Calculated properties

Formula & Symmetry & Functional & net spin moment [Bohr magnetons per atom] \\
\hline
Li3CeSc2Se6 & C2/m & DFT-r2SCAN & 0.1 \\
SrCe2Se4 & I-42d & r2SCAN+rVV10 & 0.0 \\